We ran r2SCAN on cubic CaIn5O8 in F-43m, cubic and found that its cell volume V (56 atoms) is 803.5 Å³. We ran r2SCAN on monoclinic Y6NiPd2 in P2_1/c, monoclinic and found that its cell volume V is 475.7 Å³ and its number of formula units Z is 2. We ran PBEsol on rhombohedral La4AuAg2In in R-3m, rhombohedral and found that its cell volume V (hexagonal axes, 24 atoms) is 646.6 Å³ and its volume per atom is 26.94 Å³. When hexagonal InGaO2 in P-6m2, hexagonal is calculated with PBE+D4, the cell volume V is 118.1 Å³, the number of atoms in the cell is 8 and the volume per atom is 14.76 Å³.